formula & symmetry & functional & remark & result \\
\hline
Zr4VCN4 & I4mm & HSE06 & another spin order may be lower & total magnetic moment per formula unit 2.47 μB \\
FeSe & P63/mmc & rev-vdW-DF2 & other calculations of this phase find no net moment & magnetic moment 1.88 μB per formula unit \\